Computed values

1. B2Fe5Ti (space group Immm): GGA-PBEsol volume of the unit cell (Z = 2) 164.3 Å³
2. Hf2InMo (space group P4/mmm): r²SCAN cell volume V (4 atoms) 79.84 Å³
3. ReS3TeV (space group Pmn2_1): PBE+D3(BJ) cell volume 218.5 Å³, number of formula units Z 2
4. Ba2EuO6Po (space group C2/m): r²SCAN cell volume (Z = 4) 666.0 Å³, volume per atom 16.65 Å³
5. Zn3FeN3 (space group Pm): r²SCAN volume of the conventional unit cell 162.5 Å³, number of atoms in the cell 14, volume per atom 11.61 Å³
6. Ag3AuIn2Y2 (space group P-4m2): TM cell volume 164.0 Å³, number of formula units Z 1
7. CdPb3S4 (space group P-43m): GGA-PBEsol unit-cell volume (8 atoms) 257.5 Å³
8. C3NNb4 (space group Pm-3m): GGA-PBE unit cell volume 89.08 Å³, number of formula units Z 1
9. Ni2O7V2 (space group Fdd2): r²SCAN+U unit cell volume 1130 Å³, number of atoms in the cell 88, volume per atom 12.84 Å³
10. Ir3Zn (space group Pm-3m): GGA-PBE cell volume 57.76 Å³, number of formula units Z 1
11. Ni2SiSr (space group R-3m): r²SCAN unit-cell volume (hexagonal axes, 12 atoms) 219.3 Å³, volume per atom 18.27 Å³
12. Mn2Te4Zn (space group Fd-3m): r²SCAN conventional cell volume (Z = 8) 1534 Å³, volume per atom 27.39 Å³
13. CdMgS8Zn6 (space group P-42m): GGA-PBE conventional cell volume 339.5 Å³, number of formula units Z 1
14. Cu5IrTi3W (space group Amm2): r²SCAN cell volume V 274.4 Å³, number of atoms in the cell 20
15. tetragonal BaTiO3 (space group P4mm): MS2 unit cell volume 64.20 Å³, number of atoms in the cell 5
16. rutile O2Sn: DFT-LDA cell volume V 71.34 Å³, number of formula units Z 2
17. Co5Ni4 (space group I4/mmm): MEAM (force field) unit cell volume (18 atoms) 197.8 Å³
18. CaZn2F6 (space group P-31m): r²SCAN+rVV10 cell volume 115.0 Å³, number of atoms in the cell 9, volume per atom 12.78 Å³
19. O5SbTa (space group P2_1/c): HSE unit-cell volume 329.3 Å³, number of formula units Z 4
20. Ga3N5Ti2 (space group Imm2): HSE unit-cell volume (Z = 2) 233.1 Å³, volume per atom 11.65 Å³
21. BeHgTe3Zn (space group Imm2): HSE volume of the unit cell 342.9 Å³, number of formula units Z 2
22. NiCr3(PO4)6 (space group P1): r²SCAN+U volume of the conventional unit cell (34 atoms) 410.4 Å³
23. AgCe3Cs4S8 (space group R-3m): r²SCAN+rVV10 cell volume (hexagonal axes) 1422 Å³, number of formula units Z 3
24. Fe5PdPt2 (space group Imm2): GGA-PBEsol unit cell volume (16 atoms) 208.2 Å³